First-principles data

HSE06 gives CeCl₅Y (No. 11) a sizes of the largest moments within atomic spheres (Ce) of 1.16 μB and a sizes of the largest moments within atomic spheres (Y) of 0.16 μB.
r2SCAN + SOC predicts that conduction electrons in N₂SiSr (No. 14) has a Seebeck coefficient at 900 K (doping 1e+18 per cm³) of -648 μV/K, a Seebeck coefficient at 900 K (doping 1e+19 per cm³) of -452 μV/K, a Seebeck coefficient at 900 K (doping 1e+20 per cm³) of -272 μV/K and a Seebeck coefficient at 900 K (doping 1e+21 per cm³) of -136 μV/K.
r²SCAN predicts that BaCa₄Se₂Te₃ (No. 8) (under biaxial strain of +1.2% in the (010) plane) has a volume of 33 Å³/atom.
HSE06 + SOC gives electrons in Li4SrN2 (I41/amd) a Seebeck coefficient at 300 K (doping 1e+18 per cm³) of -340 μV/K, a Seebeck coefficient at 300 K (doping 1e+19 per cm³) of -157 μV/K and a Seebeck coefficient at 300 K (doping 1e+20 per cm³) of -44 μV/K.
r²SCAN predicts that ErKO₈S₂ (No. 14) (remark: without LO-TO splitting) has a highest zone-center phonon of 1261 cm-1.
r2SCAN+rVV10 predicts that amorphous Hf70Zn30 oxide (remark: a learned potential made the glass; this method failed its lab check; its conductivities tend to be low) has a Allen-Feldman thermal conductivity (100 K) of 0.426 W/(m K), a Allen-Feldman thermal conductivity (150 K) of 0.580 W/(m K), a Allen-Feldman thermal conductivity (200 K) of 0.695 W/(m K), a Allen-Feldman thermal conductivity (250 K) of 0.779 W/(m K), a Allen-Feldman thermal conductivity (400 K) of 0.913 W/(m K) and a Allen-Feldman thermal conductivity (500 K) of 0.953 W/(m K).
r²SCAN predicts that Al₄Rh₅Sc (No. 123) has a formation energy of -1.1 eV/atom.
rVV10 predicts that Sn4S5Te3 (P3m1) has a calculated band gap of 0.0 eV.